Computed values

[r2SCAN+rVV10] RbLiNbCl6 (P-31c): magnetic moment = 0.11 μB/atom
[r2SCAN+rVV10] NdScTe3 (Cmcm) (remark: 4f moments left out): magnetic moment = 0.00 μB/atom
[r²SCAN] Fe7Ni2 (P-3m1): magnetic moment = 2.36 μB/atom
[r²SCAN] Cr2Mn4Zn3N3 (C2/c): magnetic moment = 0.00 μB/atom